First-principles data

tetragonal Pd12In3Bi [P4/mmm] was studied in DFT-r2SCAN, where its bulk modulus K equals 156 GPa.